Calculations on Rh₂VAl [Fm-3m, No. 225] with LDA yield a near-Fermi-level density of states (DOS, window half-width ≈ 0.2 eV) of 1.420 states/eV per atom, an avg. Fermi velocity v_F of 1.879 10⁵ m/s, an electron spin polarization in an energy window around E_F of 44.08 % and a largest local spin magnetic moment μ_spin of 0.840 Bohr magnetons.